Simulation summary

NiIn2 (Fm-3m) by PBEsol+DMFT -> electronic heat capacity coefficient γ 3.471 mJ/(mol K²)